First-principles data

Q: What does rVV10 give for BiSbSeTe2 in Cm?
A: The cell volume (30 atoms) is 993.7 Å³.

Q: What does r²SCAN give for ZrTi2Ni3PdAs4 in Pm?
A: The volume of the conventional unit cell is 171.2 Å³, the number of atoms in the cell is 11 and the volume per atom is 15.56 Å³.

Q: What does r²SCAN give for Mg2Sc3ZrON5 in Pm?
A: The unit cell volume (12 atoms) is 134.4 Å³.

Q: What does r²SCAN give for wurtzite AlN in P63mc?
A: The volume of the unit cell (Z = 2) is 41.61 Å³ and the volume per atom is 10.40 Å³.

Q: What does PBE+U give for BaFeBO4 in Cccm?
A: The volume of the conventional unit cell is 957.6 Å³ and the number of formula units Z is 8.

Q: What does optB86b-vdW give for NbTe4 in P4/mcc?
A: The unit-cell volume is 293.6 Å³ and the number of atoms in the cell is 10.

Task: estimate the GGA-PBEsol result for InBAs2 in R3m.
Answer: unit cell volume (hexagonal axes) 244.1 Å³, number of formula units Z 3 and volume per atom 20.35 Å³

Q: What does MACE-MPA-0 (machine-learned potential) give for PtIrPd2Ge2Si2 in Pm?
A: The unit-cell volume (Z = 1) is 125.0 Å³.

Task: estimate the r2SCAN+rVV10 result for Au5Ge2As3 in P21.
Answer: cell volume 822.4 Å³ and number of formula units Z 4

Task: estimate the WC result for YAgO3 in R-3c.
Answer: unit cell volume (hexagonal axes, Z = 6) 369.8 Å³

Q: What does PET-OMat-S (machine-learned potential) give for Fe2PtNi in C2/m?
A: The cell volume V is 101.5 Å³ and the number of formula units Z is 2.

Q: What does PET-OMat-S (machine-learned potential) give for WN in P-62m?
A: The cell volume V (Z = 3) is 65.83 Å³ and the volume per atom is 10.97 Å³.

Task: estimate the r²SCAN result for KSCN in Ima2.
Answer: unit cell volume (16 atoms) 351.4 Å³ and volume per atom 21.96 Å³

Task: estimate the r²SCAN result for Sr2MgAu3Al4 in P-4m2.
Answer: unit-cell volume 217.7 Å³ and number of formula units Z 1

Q: What does GGA-PBE give for Pb2NI in R-3m?
A: The volume of the unit cell (hexagonal axes, Z = 3) is 316.2 Å³.

Task: estimate the revPBE result for antifluorite Na2Se.
Answer: volume of the unit cell (Z = 4) 335.9 Å³

Task: estimate the HSE result for Lu4C3 in I-43d.
Answer: unit cell volume 446.9 Å³ and number of atoms in the cell 28

Q: What does PET-MAD-S 1.6 (machine-learned potential) give for Cd5S3Se2 in R3m?
A: The volume of the conventional unit cell (hexagonal axes) is 800.7 Å³ and the number of formula units Z is 3.

Task: estimate the GGA-PBE result for LiZrNbAu in Pmm2.
Answer: cell volume (Z = 2) 143.9 Å³ and volume per atom 17.99 Å³

Q: What does r²SCAN give for Na2Pt6Tl5 in P6/mmm?
A: The conventional cell volume (13 atoms) is 261.9 Å³.

Q: What does GGA-PBEsol give for Ba6ZrO8 in Fm-3m?
A: The conventional cell volume (Z = 4) is 1216 Å³.

Q: What does r²SCAN give for Ag2RhF6 in P42/mnm?
A: The unit-cell volume is 267.1 Å³, the number of formula units Z is 2 and the volume per atom is 14.84 Å³.

Q: What does r2SCAN+rVV10 give for MgMnGe in P4/nmm?
A: The unit cell volume (6 atoms) is 104.2 Å³.

Task: estimate the PET-OMAD-S (machine-learned potential) result for Zn2SSe in F-43m.
Answer: unit cell volume 1328 Å³ and number of formula units Z 16

Task: estimate the r²SCAN result for B2O3 in Ia-3.
Answer: cell volume (120 atoms) 2119 Å³ and volume per atom 17.66 Å³

Q: What does r²SCAN give for Na2SrOsO6 in Fm-3m?
A: The unit cell volume is 613.2 Å³ and the number of formula units Z is 4.

Task: estimate the optB88-vdW result for Ti6PdZn in Pm-3.
Answer: volume of the conventional unit cell (Z = 1) 127.8 Å³

Task: estimate the Stillinger-Weber (force field) result for zinc-blende HgTe.
Answer: volume of the conventional unit cell (Z = 4) 269.6 Å³

Q: What does PET-OMAD-S (machine-learned potential) give for LuGa3 in Pm-3m?
A: The unit cell volume is 71.31 Å³ and the number of formula units Z is 1.

Task: estimate the r²SCAN result for VCoRhSi in F-43m.
Answer: conventional cell volume (Z = 4) 197.8 Å³ and volume per atom 12.36 Å³

Q: What does r²SCAN give for Li3AuC4 in R-3m?
A: The volume of the conventional unit cell (hexagonal axes) is 328.3 Å³ and the number of formula units Z is 3.

Task: estimate the SCAN result for Zr2AlC MAX phase in P63/mmc.
Answer: unit-cell volume 138.6 Å³ and number of atoms in the cell 8